Simulation summary

Formula  Space group  Case  Method  Result
tetragonal lanthanum iron oxyarsenide  -  temp. 600 K  r²SCAN  lattice contribution to the thermal conductivity along a within one grain of size 100 nm 4.9 W/m·K; lattice contribution to the thermal conductivity along b within one grain of size 100 nm 4.9 W/m·K; phonon thermal conductivity in the c direction inside one 100 nm grain 1.6 W/m·K
YLaTeS  R3m, no. 160  -  r2SCAN+rVV10  average partial charge on lanthanum by Bader partitioning 1.47 e; average partial charge on yttrium by Bader partitioning 1.64 e; average partial charge on tellurium by Bader partitioning -1.34 e; average partial charge on sulfur by Bader partitioning -1.77 e